Computed values

[r2SCAN+rVV10 shifted to the HSE06 gap] C34H24N6O10Zn2 (space group #2): refractive index for 589 nm light polarised at an angle of 35° to the a-axis = 1.54, real part of the refractive index at 589 nm with the electric field 47° off the b axis = 1.98, refractive index at 20° from [001] at a wavelength of 589 nm = 2.10
[HSE06 + SOC] NaBr·2H2O (space group #14), electron transport: max. power factor/τ (T = 300 K) = 2.7 ×10¹⁰ W/(m K² s), max. power factor/τ (T = 600 K) = 7.5 ×10¹⁰ W/(m K² s), max. power factor/τ (T = 900 K) = 14 ×10¹⁰ W/(m K² s)
[LAK] ordered K0.5Li0.5Sn2I5 (space group #97) (remark: doubtful: it includes the strain energy of another functional's geometry): formation energy from the elements = -0.86 eV per atom
[HSE06 + SOC] Sr9Cu2Zn4O14 (space group #12), electron transport: S at carrier concentration 1e+18 cm⁻³ and T = 300 K = -442 uV/K, S at carrier concentration 1e+19 cm⁻³ and T = 300 K = -250 uV/K, S at carrier concentration 1e+20 cm⁻³ and T = 300 K = -91 uV/K